Q: What does DFT (r2SCAN) give for intermetallic Y2RuZn3 (space group R-3m)?
A: The ωp is 4.52 eV, the rms electron group velocity at EF is 5.25 ×10⁵ m/s, the bulk resistivity × electron mean free path is 13.0 ×10⁻¹⁶ Ω m², the smallest principal plasma frequency is 3.90 eV, the maximum plasma frequency is 4.80 eV and the best-axis ρλ is 11.6 ×10⁻¹⁶ Ω m².